First-principles data

aluminium sulphide (Al₂S₃) (I4₁md, No. 109) by HSE -> unit cell volume 480.9 Å³, number of formula units Z 4, volume per atom 24.04 Å³
TiHfCO (R3m, No. 160) by GGA-PBEsol -> unit cell volume (hexagonal axes) 131.0 Å³, number of formula units Z 3, volume per atom 10.91 Å³
LaAu₄Al₃ (P4/mmm, No. 123) by PET-OMAD-S (machine-learned potential) -> unit cell volume (Z = 1) 156.6 Å³
B2 CoFe (Pm-3m) by revTPSS -> unit cell volume 22.15 Å³, number of formula units Z 1
MgZnO₂ (Cm, No. 8) by WC -> unit cell volume 287.5 Å³, number of formula units Z 6
Cu₄SnSiS₆ (Cm, No. 8) by HSE -> unit cell volume 459.0 Å³, number of formula units Z 2, volume per atom 19.13 Å³
Cs₂BrCl (R-3m, No. 166) by GGA-PBEsol -> unit cell volume (hexagonal axes) 523.7 Å³, number of atoms in the cell 12, volume per atom 43.64 Å³
V₄NiPd (Cmmm, No. 65) by r2SCAN+rVV10 -> unit cell volume (Z = 2) 153.7 Å³
CaTeSe₂ (P4mm, No. 99) by HSE -> unit cell volume 109.7 Å³, number of formula units Z 1
Ti4Pt4Ge3Si (Pmm2) by r²SCAN -> unit cell volume 208.2 Å³, number of formula units Z 1
W2AlInO8 (Cm) by GGA-PBEsol -> unit cell volume 260.6 Å³, number of atoms in the cell 24
Zn₂PBr (R3m, No. 160) by LDA -> unit cell volume (hexagonal axes, Z = 3) 263.2 Å³
WMo₂Pt (P4₂/mmc, No. 131) by MACE-MPA-0 (machine-learned potential) -> unit cell volume (Z = 2) 125.4 Å³
Y₆RuO₁₂ (R-3, No. 148) by r²SCAN -> unit cell volume (hexagonal axes, 57 atoms) 765.5 Å³
ScCsSe₂O₈ (P-3m1, No. 164) by GGA-PBEsol -> unit cell volume (12 atoms) 225.5 Å³, volume per atom 18.80 Å³
NaSbTe2 (R-3m) by r2SCAN+rVV10 -> unit cell volume (hexagonal axes) 373.7 Å³, number of atoms in the cell 12
RuIr (P4/mmm, No. 123) by MACE-MPA-0 (machine-learned potential) -> unit cell volume (2 atoms) 28.40 Å³
Ag₂BiCuAl₄O₁₂ (Immm, No. 71) by r²SCAN -> unit cell volume 386.8 Å³, number of formula units Z 2
LiIr2Zn2 (R-3m) by r2SCAN+rVV10 -> unit cell volume (hexagonal axes) 203.7 Å³, number of formula units Z 3
Ga₃SbN₃As (P3m1, No. 156) by r2SCAN-L -> unit cell volume 127.6 Å³, number of atoms in the cell 8
W₃Te₂Se₂S₂ (P3m1, No. 156) by r2SCAN+rVV10 -> unit cell volume (9 atoms) 197.2 Å³
Ba₂TiPbO₆ (P4/mmm, No. 123) by WC -> unit cell volume (10 atoms) 142.6 Å³, volume per atom 14.26 Å³
germanium (Ge) (C2/m, No. 12) by HSE -> unit cell volume (16 atoms) 382.7 Å³
Hf₂FeCu (Fm-3m, No. 225) by GGA-PBEsol -> unit cell volume (Z = 4) 250.3 Å³, volume per atom 15.64 Å³
Hf₂Zr₂S₇Te (Cm, No. 8) by rev-vdW-DF2 -> unit cell volume 561.3 Å³, number of formula units Z 2
SbI₃Cl₈ (P-1, No. 2) by PET-OMat-S+D3(BJ) (machine-learned potential) -> unit cell volume 379.8 Å³, number of formula units Z 1, volume per atom 31.65 Å³
magnesium sulphate (MgSO₄) (I-4, No. 82) by HSE -> unit cell volume 211.1 Å³, number of atoms in the cell 12
gallium orthoarsenate (GaAsO₄) (P6₂22, No. 180) by r²SCAN -> unit cell volume 301.7 Å³, number of atoms in the cell 18
W₃ReS₂Se₆ (P3m1, No. 156) by GFN1-xTB (tight binding) (remark: doubtful: it relaxed to a cell whose proportions differ from the given one's by over 8%) -> unit cell volume 220.8 Å³, number of formula units Z 1
Ge2Bi2Se5 (Cm) by PET-OMAD-S (machine-learned potential) -> unit cell volume 476.1 Å³, number of atoms in the cell 18
Ca₃YB₈O₁₅N (P6₃, No. 173) by r²SCAN -> unit cell volume (56 atoms) 501.2 Å³, volume per atom 8.950 Å³
Ta₃W₁₃ (Amm2, No. 38) by GGA-PBEsol -> unit cell volume (Z = 2) 512.4 Å³